Simulation summary

Compound; Symmetry; System; Theory; Remark; Result
LiPt4Te4; R-3m, no. 166; -; r²SCAN+D4; -; formation energy per atom -0.48 eV atom⁻¹
Hf6VSb2; P-62m, no. 189; -; r2SCAN; -; "second-order elastic constant C11 173 GPa; second-order elastic constant C12 116 GPa; second-order elastic constant C13 85.9 GPa; second-order elastic constant C33 155 GPa; second-order elastic constant C44 83.7 GPa"
Pt(100) grown on NbIr3(100), lattice match 2; -; -; r²SCAN+rVV10; -; "work of separation per unit area 7.05 J m⁻²; shortest nearest-neighbor distance across the interface 2.74 Å; V_CPD 0.730 eV"
silver metatitanate; C2/c, no. 15; -; r2SCAN; -; "m_e* at 21° from the (100) plane normal 0.79 m_e; electron effective mass along b 0.83 m_e; conduction-band effective mass at 21° from the c axis 3.4 m_e"
MoI3; P63/mcm; -; r²SCAN+U+rVV10; -; magnetic moment 0.00 μB per atom
Rb2CeAcSe4; P2/m, no. 10; -; r²SCAN+rVV10; -; "convex hull distance ΔE_hull 6 meV/atom; cohesive energy per atom 4.63 eV atom⁻¹; volumetric mass density 5.15 g/cm^3; heat of formation with spin-orbit effects included -2.047 eV atom⁻¹"
KNaAg2C4N4; P2/m; -; GAM; -; "direction-averaged optical dielectric constant 2.453; direction-averaged n(0) 1.566"
FeRh5Al6; Immm, no. 71; -; r2SCAN; -; "G-modulus 126 GPa; modulus of elasticity 313 GPa"
MgGeIn2Sb2O8; Cm, no. 8; -; r2SCAN; -; "volumetric mass density 5.321 g/cm^3; mean distance to the closest neighbouring atom 1.965 Å; a 11.03 Å; unit-cell parameter b 6.495 Å; lattice parameter c 7.584 Å; β angle of the conventional unit cell 126.7 °"
Ca3YSe4; Cmmm, no. 65; -; r²SCAN+rVV10; -; "mean Bader charge on calcium atoms 1.45 e; mean Bader charge on yttrium atoms 1.82 e; mean Bader charge on selenium atoms -1.54 e"
ordered Hf0.75Ti0.25P; P3m1, no. 156; -; r2SCAN; -; "Fermi-level DOS including spin-orbit effects 0.30 per eV per atom; cohesion energy calculated with SO coupling 5.93 eV atom⁻¹"
SrGa2Bi; P2_1/m, no. 11; -; r²SCAN+rVV10; -; "R at λ = 450 nm 54 %; R at λ = 550 nm 54 %; R at λ = 633 nm 55 %; R at λ = 650 nm 55 %"
C4H8Br4O2Sn; Pbcn, no. 60; -; r²SCAN+rVV10; -; "convex hull distance ΔE_hull 145 meV/atom; cohesive energy per atom 3.87 eV atom⁻¹; volumetric mass density 3.24 g/cm^3; heat of formation with spin-orbit effects included -0.467 eV atom⁻¹"
Ba2BN2F; Pnma, no. 62; n-type carriers; r²SCAN+SOC; -; "thermoelectric power (TEP) at 600 K with doping of 1e+18 per cubic centimetre -658 μV/K; thermoelectric power (TEP) at 600 K with doping of 1e+19 per cubic centimetre -460 μV/K; thermoelectric power (TEP) at 600 K with doping of 1e+20 per cubic centimetre -273 μV/K; thermoelectric power (TEP) at 600 K with doping of 1e+21 per cubic centimetre -114 μV/K"
KCa2InBr6; R3; -; DD-r²SCANH; -; calculated band gap E_g 5.57 eV
NpAl3; Pm-3m; +1.5% uniaxial strain along [110]; HSE06; not the ground state; calculated band gap E_g 0.00 eV
Tb3O2(SeO3)2Cl; Pnma, no. 62; -; r2SCAN; -; "G-modulus 35.1 GPa; modulus of elasticity 91.6 GPa; Poisson's ratio 0.30; volumetric mass density 6.05 g/cm^3; modulus of hydrostatic compression 74.2 GPa; Ranganathan–Ostoja-Starzewski anisotropy index 1.0"
lithium gallosilicate bromide sodalite (Li4Ga3Si3O12Br); -; -; r2SCAN; -; "highest linear electro-optical (Pockels) coefficient 0.79 pm/V; largest EO figure of merit n³r 3.25 pm/V; maximum electro-optic figure of merit n³r/ε (ε along the field) 0.61 pm/V; refr. index 1.603"
BaSrCuGa; R3m; -; r²SCAN+rVV10; -; "ρλ along the worst axis 49.8 ×10⁻¹⁶ Ω m²; spin polarization P of the electric current -2 %"
Hf2Ta3N4; P-3m1, no. 164; -; SevenNet-0 (machine-learned potential); -; incompressibility 274 GPa
BaCuSb; P6_3/mmc, no. 194; -; r²SCAN+SOC; The undoped crystal's own electrons and holes change the coefficient by 10 μV/K or more up to 10²⁰ per cm³ at 300 K, up to 10²⁰ at 600 K and up to 10²⁰ at 900 K, and the second set's often at heavier doping and lower temperature too. Those values, of which some even have their sign reversed, hang on the overlap, and on giving electrons and holes the same relaxation time. r2SCAN can close a real gap. HSE06 gives these bands no gap; "undoped conductivity σ along lattice vector a divided by scattering time τ at 300 K 14 ×10¹⁸ per Ω m s; undoped conductivity σ along lattice vector a divided by scattering time τ at 600 K 18 ×10¹⁸ per Ω m s; undoped conductivity σ along lattice vector a divided by scattering time τ at 900 K 24 ×10¹⁸ per Ω m s; intrinsic electrical conductivity in the c direction divided by the relaxation time at 300 K 4.6 ×10¹⁸ per Ω m s; intrinsic electrical conductivity in the c direction divided by the relaxation time at 600 K 5.5 ×10¹⁸ per Ω m s; intrinsic electrical conductivity in the c direction divided by the relaxation time at 900 K 6.6 ×10¹⁸ per Ω m s"
MgBe2P2; P-3m1, no. 164; at 600 K; r2SCAN; -; "lattice contribution to the thermal conductivity parallel to a 6.6 W/(m·K); lattice thermal conductivity along the b axis 6.6 W/(m·K); κ_L along c 4.9 W/(m·K)"
Rb2Na3ReO6; C2/m, no. 12; native sodium interstitial (Na(i)), in the growth that favours it most; r²SCAN with HSE06 band edges; further charges may be stable; defect formation energy at mid-gap -0.48 eV
NaCa2YTe4; P2/m; (111) surface; r²SCAN+rVV10; -; E_surf 0.43 J m⁻²